First-principles data

## PaFeAl2 (Cmcm)
r²SCAN, quasi-harmonic to first order, at constant pressure, with the electrons' part, if any results
C$_P$ (r²SCAN, T = 300 K): 94.0 J/(mol K)

## NiCoIr$_2$ (No. 12), +1.5% uniaxial strain along [100], other dimensions held
PBEsol+DMFT results
electronic specific heat coefficient: 35.620 mJ/(mol K²)

## Ca2Au3Zn4Ga (P-4m2)
r2SCAN meta-GGA results
energy above the convex hull: 41 meV/atom
cohesive energy: 2.81 eV atom⁻¹
Fermi-level density of states: 0.44 per eV per atom
Sommerfeld parameter γ from the bare DOS at E$_F$: 10.4 mJ/(mol K²)
density ρ: 8.48 g/cm3
heat of formation with spin-orbit effects included: -0.512 eV atom⁻¹

## chromium(II,III) fluoride (Cr2F5) (No. 15)
r²SCAN+U results
heat capacity at constant volume (50 K): 25.9 J/(mol K)
heat capacity at constant volume (100 K): 67.2 J/(mol K)
heat capacity at constant volume (200 K): 118.3 J/(mol K)
heat capacity at constant volume (298 K): 142.1 J/(mol K)
heat capacity at constant volume (600 K): 165.2 J/(mol K)
heat capacity at constant volume (1000 K): 170.8 J/(mol K)

## CaFeSi2 (P21/m)
r2SCAN meta-GGA results
energy above the convex hull: 41 meV/atom
cohesive energy: 4.42 eV atom⁻¹
Fermi-level density of states: 0.39 per eV per atom
Sommerfeld parameter γ from the bare DOS at E$_F$: 3.72 mJ/(mol K²)
density ρ: 3.68 g/cm3

## Bi$_2$Y$_5$ (No. 15)
r²SCAN+rVV10 results
energy above the convex hull: 82 meV/atom
cohesive energy: 4.43 eV atom⁻¹
Fermi-level density of states: 0.53 per eV per atom
Sommerfeld parameter γ from the bare DOS at E$_F$: 8.68 mJ/(mol K²)
density ρ: 6.62 g/cm3
heat of formation with spin-orbit effects included: -0.575 eV atom⁻¹

## Ca5SnTe6 (C2/m)
r²SCAN+rVV10 results
heat capacity at constant volume (50 K): 138 J/(mol K)
heat capacity at constant volume (100 K): 233 J/(mol K)
heat capacity at constant volume (200 K): 280 J/(mol K)
heat capacity at constant volume (298 K): 290 J/(mol K)
heat capacity at constant volume (600 K): 298 J/(mol K)
heat capacity at constant volume (1000 K): 299 J/(mol K)

## sodium indate (NaInO2) (No. 166)
PET-OMAD-S (machine-learned potential) results
S at 298.15 K: 89.28 J/(mol K)

## monoclinic strontium metaniobate (SrNb2O6)
r2SCAN meta-GGA results
S$_{vib}$ at 50 K: 9.9 J/(mol K)
S$_{vib}$ at 100 K: 41.4 J/(mol K)
S$_{vib}$ at 200 K: 113.4 J/(mol K)
S$_{vib}$ at 298 K: 175.5 J/(mol K)
S$_{vib}$ at 600 K: 309.6 J/(mol K)
S$_{vib}$ at 1000 K: 419.4 J/(mol K)
experimental value: standard entropy = 173.9 J/(mol K) (298.15 K, low-temperature heat capacity)

## strontium orthoplumbate (Sr2PbO4) (No. 55)
r²SCAN, quasi-harmonic to first order, at constant pressure, with the electrons' part, if any results
C$_P$ (r²SCAN, T = 300 K): 152.6 J/(mol K)

## Au6Zn2In (C2/m)
r2SCAN meta-GGA results
energy above the convex hull: 81 meV/atom
cohesive energy: 2.98 eV atom⁻¹
Fermi-level density of states: 0.28 per eV per atom
Sommerfeld parameter γ from the bare DOS at E$_F$: 6.03 mJ/(mol K²)
density ρ: 13.76 g/cm3
heat of formation with spin-orbit effects included: -0.108 eV atom⁻¹

## InAg$_4$Sc$_2$ (No. 166)
r2SCAN meta-GGA results
energy above the convex hull: 77 meV/atom
cohesive energy: 3.37 eV atom⁻¹
Fermi-level density of states: 0.45 per eV per atom
Sommerfeld parameter γ from the bare DOS at E$_F$: 7.42 mJ/(mol K²)
density ρ: 7.84 g/cm3

## ScGa2Sn (P4/mmm)
r2SCAN meta-GGA results
energy above the convex hull: 92 meV/atom
cohesive energy: 3.62 eV atom⁻¹
Fermi-level density of states: 0.47 per eV per atom
Sommerfeld parameter γ from the bare DOS at E$_F$: 4.40 mJ/(mol K²)
density ρ: 6.47 g/cm3
heat of formation with spin-orbit effects included: -0.376 eV atom⁻¹

## Hf$_5$Si$_4$ (No. 92)
r2SCAN meta-GGA results
heat capacity at constant volume (50 K): 54.0 J/(mol K)
heat capacity at constant volume (100 K): 118.8 J/(mol K)
heat capacity at constant volume (200 K): 180.0 J/(mol K)
heat capacity at constant volume (298 K): 201.6 J/(mol K)
heat capacity at constant volume (600 K): 218.7 J/(mol K)
heat capacity at constant volume (1000 K): 222.3 J/(mol K)

## CrMo$_2$Ge (No. 131)
r2SCAN meta-GGA results
energy above the convex hull: 48 meV/atom
cohesive energy: 4.72 eV atom⁻¹
Fermi-level density of states: 0.52 per eV per atom
Sommerfeld parameter γ from the bare DOS at E$_F$: 4.88 mJ/(mol K²)
density ρ: 9.05 g/cm3

## GaCo$_4$Pt$_4$ (No. 139)
PBEsol+DMFT results
electronic specific heat coefficient: 156.78 mJ/(mol K²)

## NiCuSe$_2$ (No. 2)
r2SCAN meta-GGA results
energy above the convex hull: 33 meV/atom
cohesive energy: 3.66 eV atom⁻¹
Fermi-level density of states: 0.37 per eV per atom
Sommerfeld parameter γ from the bare DOS at E$_F$: 3.52 mJ/(mol K²)
density ρ: 6.47 g/cm3

## PbGaO$_4$B (No. 62)
r2SCAN meta-GGA results
heat capacity at constant volume (50 K): 24.5 J/(mol K)
heat capacity at constant volume (100 K): 53.9 J/(mol K)
heat capacity at constant volume (200 K): 94.5 J/(mol K)
heat capacity at constant volume (298 K): 119.7 J/(mol K)
heat capacity at constant volume (600 K): 152.6 J/(mol K)
heat capacity at constant volume (1000 K): 165.9 J/(mol K)

## SnRbCsTeS$_2$ (No. 12)
r²SCAN+rVV10 results
S$_{vib}$ at 50 K: 66.0 J/(mol K)
S$_{vib}$ at 100 K: 133.8 J/(mol K)
S$_{vib}$ at 200 K: 221.4 J/(mol K)
S$_{vib}$ at 298 K: 277.2 J/(mol K)
S$_{vib}$ at 600 K: 379.2 J/(mol K)
S$_{vib}$ at 1000 K: 455.4 J/(mol K)

## Al$_{15}$HfTb$_4$ (No. 166)
r2SCAN meta-GGA results
remark: 4f levels left out
energy above the convex hull: 38 meV/atom
Fermi-level density of states: 0.26 per eV per atom
Sommerfeld parameter γ from the bare DOS at E$_F$: 12.4 mJ/(mol K²)
density ρ: 5.42 g/cm3
heat of formation with spin-orbit effects included: -0.437 eV atom⁻¹

## Co$_2$VScSb$_2$ (No. 31)
r2SCAN meta-GGA results
S$_{vib}$ at 50 K: 10.2 J/(mol K)
S$_{vib}$ at 100 K: 45.0 J/(mol K)
S$_{vib}$ at 200 K: 116.4 J/(mol K)
S$_{vib}$ at 298 K: 169.2 J/(mol K)
S$_{vib}$ at 600 K: 268.8 J/(mol K)
S$_{vib}$ at 1000 K: 344.4 J/(mol K)

## C$_4$H$_6$ClLiO$_6$ (No. 2)
r²SCAN+rVV10 results
heat capacity at constant volume (50 K): 58 J/(mol K)
heat capacity at constant volume (100 K): 94 J/(mol K)
heat capacity at constant volume (200 K): 146 J/(mol K)
heat capacity at constant volume (298 K): 194 J/(mol K)
heat capacity at constant volume (600 K): 301 J/(mol K)
heat capacity at constant volume (1000 K): 365 J/(mol K)

## ZrScLa$_2$N$_4$ (No. 10)
r²SCAN, harmonic results
ratio of the frequencies just above and just below the lowest phonon gap in r2SCAN (1 for a gapless spectrum): 1
E$_{ZPE}$ (r2SCAN): 52.0 meV/atom
S$_{vib}$(298 K, r2SCAN): 185.6 J/(mol K)

## AgPd$_5$Si (No. 123)
r2SCAN meta-GGA results
energy above the convex hull: 21 meV/atom
cohesive energy: 4.36 eV atom⁻¹
Fermi-level density of states: 0.34 per eV per atom
Sommerfeld parameter γ from the bare DOS at E$_F$: 5.60 mJ/(mol K²)
density ρ: 10.29 g/cm3